LaAl2 (Imma, orthorhombic) by r2SCAN meta-GGA => Al–Al nearest-neighbor distance 2.70 Å, minimum lanthanum–aluminum bond distance d_min 3.25 Å
La2MgZrO (P4/mmm) by r2SCAN meta-GGA => minimum zirconium–oxygen bond distance d_min 2.15 Å, minimum lanthanum–oxygen bond distance d_min 2.67 Å, minimum lanthanum–magnesium bond distance d_min 3.42 Å
MnF4 (I41md, tetragonal) by r2SCAN+U => minimum manganese–fluorine bond distance d_min 1.71 Å
IrPt2 (I4/mmm, tetragonal) by r2SCAN meta-GGA => minimum iridium–platinum bond distance d_min 2.73 Å
C15H11AsOS2 (Cc, monoclinic) by r2SCAN+rVV10 => minimum carbon–hydrogen bond distance d_min 1.08 Å, minimum carbon–oxygen bond distance d_min 1.36 Å, C–C nearest-neighbor distance 1.37 Å, minimum carbon–sulfur bond distance d_min 1.71 Å, minimum carbon–arsenic bond distance d_min 1.95 Å
LaO(O2) (Cmcm, orthorhombic) by r2SCAN meta-GGA => O–O nearest-neighbor distance 1.32 Å, minimum lanthanum–oxygen bond distance d_min 2.33 Å
Zn2GaTaN4 (Pmn21) by r2SCAN meta-GGA => minimum gallium–nitrogen bond distance d_min 1.94 Å, minimum tantalum–nitrogen bond distance d_min 1.94 Å, minimum zinc–nitrogen bond distance d_min 2.02 Å
YPd5Ge (P4/mmm) by r2SCAN meta-GGA => minimum palladium–germanium bond distance d_min 2.50 Å, minimum yttrium–palladium bond distance d_min 2.86 Å
Y5Ag4In (P4/mmm, tetragonal) by r2SCAN meta-GGA => minimum yttrium–silver bond distance d_min 3.14 Å, minimum yttrium–indium bond distance d_min 3.26 Å
tetragonal BaGd2Mn2O7 (P42/mnm, tetragonal) by r2SCAN+U => minimum manganese–oxygen bond distance d_min 1.98 Å, minimum gadolinium–oxygen bond distance d_min 2.22 Å, minimum barium–oxygen bond distance d_min 2.70 Å
Mg3ZnGa (P1, triclinic) by r2SCAN meta-GGA => minimum zinc–gallium bond distance d_min 2.62 Å, minimum magnesium–gallium bond distance d_min 2.75 Å, minimum magnesium–zinc bond distance d_min 2.77 Å
Rb2SF6 (Fm-3m, cubic) by r2SCAN meta-GGA => minimum sulfur–fluorine bond distance d_min 1.86 Å, minimum rubidium–fluorine bond distance d_min 3.02 Å
V4Ge2C (Pbam, orthorhombic) by r2SCAN meta-GGA => minimum vanadium–carbon bond distance d_min 2.01 Å, minimum vanadium–germanium bond distance d_min 2.51 Å
La4N2S3 (Pnnm, orthorhombic) by r2SCAN meta-GGA => minimum lanthanum–nitrogen bond distance d_min 2.35 Å, minimum lanthanum–sulfur bond distance d_min 2.96 Å
Cr14VS20 (C2/m, monoclinic) by r2SCAN meta-GGA => minimum chromium–sulfur bond distance d_min 2.36 Å, minimum vanadium–sulfur bond distance d_min 2.46 Å
V2Ga (Cmcm, orthorhombic) by r2SCAN meta-GGA => V–V nearest-neighbor distance 2.54 Å, minimum vanadium–gallium bond distance d_min 2.64 Å
Ba3Sc2O5Br2 (I4/mmm, tetragonal) by r2SCAN+rVV10 => minimum scandium–oxygen bond distance d_min 1.96 Å, minimum barium–oxygen bond distance d_min 2.69 Å, minimum scandium–bromine bond distance d_min 3.22 Å
CuAg4S2 (R-3m, rhombohedral) by r2SCAN meta-GGA => minimum copper–sulfur bond distance d_min 2.25 Å, minimum silver–sulfur bond distance d_min 2.61 Å, minimum copper–silver bond distance d_min 2.71 Å
Ag3(AsF6)Cl2 (C2/m, monoclinic) by r2SCAN meta-GGA => minimum arsenic–fluorine bond distance d_min 1.74 Å, minimum silver–chlorine bond distance d_min 2.47 Å
Ba2SiS4 (Pnma) by r2SCAN+rVV10 => minimum silicon–sulfur bond distance d_min 2.10 Å, minimum barium–sulfur bond distance d_min 3.09 Å
Zr3NbBi (C2/m, monoclinic) by r2SCAN meta-GGA => Nb–Nb nearest-neighbor distance 2.84 Å, minimum zirconium–niobium bond distance d_min 2.91 Å, minimum zirconium–bismuth bond distance d_min 3.01 Å
Bi2Se2ICl (P3m1, trigonal) by r2SCAN+rVV10 => minimum bismuth–selenium bond distance d_min 2.84 Å, minimum bismuth–chlorine bond distance d_min 2.93 Å, minimum bismuth–iodine bond distance d_min 3.24 Å
Mn3Si (Pm-3n, cubic) by r2SCAN meta-GGA => Mn–Mn nearest-neighbor distance 2.34 Å, minimum manganese–silicon bond distance d_min 2.61 Å
C8H4F6N4Zn (P64, hexagonal) by r2SCAN+rVV10 => minimum carbon–hydrogen bond distance d_min 1.08 Å, minimum carbon–fluorine bond distance d_min 1.34 Å, minimum carbon–nitrogen bond distance d_min 1.34 Å, minimum zinc–nitrogen bond distance d_min 1.99 Å
CaAu4Al8Si (P4mm) by r2SCAN meta-GGA => minimum gold–silicon bond distance d_min 2.46 Å, minimum gold–aluminum bond distance d_min 2.57 Å, minimum calcium–silicon bond distance d_min 3.22 Å
La2NiSb (Pnma) by r2SCAN+rVV10 => Ni–Ni nearest-neighbor distance 2.55 Å, minimum lanthanum–nickel bond distance d_min 2.70 Å, minimum nickel–antimony bond distance d_min 2.71 Å
Ca2InBiSb (P21/m, monoclinic) by r2SCAN+rVV10 => minimum indium–antimony bond distance d_min 2.83 Å, minimum calcium–indium bond distance d_min 3.13 Å, minimum calcium–antimony bond distance d_min 3.14 Å, minimum indium–bismuth bond distance d_min 3.31 Å
VSi (P213) by r2SCAN meta-GGA => minimum vanadium–silicon bond distance d_min 2.38 Å
CsCaAsI6 (P312, trigonal) by r2SCAN+rVV10 => minimum arsenic–iodine bond distance d_min 2.88 Å, minimum calcium–iodine bond distance d_min 3.10 Å, minimum cesium–iodine bond distance d_min 3.77 Å
K2Zr3Cl9 (C2/m, monoclinic) by r2SCAN+rVV10 => minimum zirconium–chlorine bond distance d_min 2.53 Å, minimum potassium–chlorine bond distance d_min 3.02 Å
K2AgP (Cmcm, orthorhombic) by r2SCAN+rVV10 => minimum silver–phosphorus bond distance d_min 2.44 Å, K–K nearest-neighbor distance 3.32 Å
HoCu4In (F-43m, cubic) by r2SCAN meta-GGA => Cu–Cu nearest-neighbor distance 2.52 Å, minimum copper–indium bond distance d_min 2.96 Å, minimum holmium–copper bond distance d_min 2.96 Å